- VPuKBr6 (space group #163): r2SCAN+U cell volume 637.6 Å³, number of atoms in the cell 18
- LaCa2LiSe4 (space group #10): r2SCAN+rVV10 unit-cell volume (8 atoms) 208.0 Å³
- ZnK2S2 (space group #72): PET-OMAD-S (machine-learned potential) unit cell volume (20 atoms) 510.9 Å³, volume per atom 25.54 Å³
- chlorargyrite (AgCl): SCAN cell volume 168.2 Å³, number of atoms in the cell 8, volume per atom 21.02 Å³
- HfWSiGe (space group Pmmm): WC cell volume V 64.92 Å³, number of atoms in the cell 4
- WMo3N2 (space group #25): PET-OMat-S (machine-learned potential) cell volume 72.76 Å³, number of formula units Z 1
- PbSnGe2Se4 (space group #123): r2SCAN cell volume V 204.8 Å³, number of atoms in the cell 8
- NaBO2 (space group #36): vdW-DF3-opt2 unit cell volume (Z = 4) 205.6 Å³
- AlBN2 (space group #156): r2SCAN volume of the conventional unit cell 32.87 Å³, number of atoms in the cell 4
- CsRbCaCl2Br2 (space group I4mm): PBEsol unit-cell volume (14 atoms) 494.3 Å³
- FeSbSe4 (space group P-6m2): rev-vdW-DF2 unit cell volume (Z = 1) 133.7 Å³
- Ge2Ga2S5 (space group #164): rVV10 unit cell volume (Z = 1) 181.3 Å³
- IrZr (space group #221): PBE0 conventional cell volume 35.58 Å³, number of atoms in the cell 2
- Ga3As2Sb (space group #156): PBE cell volume (6 atoms) 155.0 Å³
- LaLuAl2O6 (space group P4/mmm): SevenNet-0 (machine-learned potential) cell volume (10 atoms) 104.9 Å³
- GeO2 (space group #70): PET-OMAD-S+D3(BJ) (machine-learned potential) conventional cell volume (Z = 16) 786.4 Å³
- Ti2TaPd3Ge3 (space group Amm2): HSE06 cell volume V 279.0 Å³, number of formula units Z 2
- Al5InSr2Ba3 (space group #187): r2SCAN unit cell volume 351.4 Å³, number of formula units Z 1
- rock-salt ZrN: optB88-vdW unit-cell volume 98.17 Å³, number of formula units Z 4
- anatase-type SnO2 (space group #141): r2SCAN cell volume 163.2 Å³, number of formula units Z 4, volume per atom 13.60 Å³
- MgTiZn (space group P4/nmm): MACE-MPA-0 (machine-learned potential) (remark: doubtful: it relaxed to a cell whose proportions differ from the given one's by over 8%) unit cell volume 105.5 Å³, number of formula units Z 2
- AlFe2Sb (space group #123): r2SCAN+rVV10 unit-cell volume 55.48 Å³, number of formula units Z 1
- SnMg2GeP4 (space group #82): PET-OMAD-S (machine-learned potential) unit-cell volume 373.8 Å³, number of formula units Z 2
- Mg2Hg4TeSSe4 (space group C2/m): PET-MAD-S 1.6 (machine-learned potential) cell volume 561.7 Å³, number of atoms in the cell 24
- AuCsTeSe2 (space group #15): OFR2 unit cell volume (20 atoms) 655.3 Å³, volume per atom 32.77 Å³
- Ni3Sr3Si7 (space group #38): r2SCAN cell volume 461.8 Å³, number of atoms in the cell 26, volume per atom 17.76 Å³
- SrCaC2O6 (space group R-3): PBEsol volume of the unit cell (hexagonal axes) 395.2 Å³, number of atoms in the cell 30
- Na2CO3 (space group C2/m): PET-MAD-S 1.6 (machine-learned potential) unit-cell volume (Z = 4) 268.8 Å³, volume per atom 11.20 Å³
- V2Cu (space group P21/m): OFR2 cell volume (Z = 2) 74.70 Å³, volume per atom 12.45 Å³
- ZrTiO4 (space group #115): BLYP cell volume V 68.02 Å³, number of atoms in the cell 6, volume per atom 11.34 Å³
- AlS (space group #12): PET-OMAD-S+D3(BJ) (machine-learned potential) conventional cell volume (24 atoms) 486.7 Å³
- InGd2O2 (space group #139): PBEsol cell volume (Z = 2) 205.8 Å³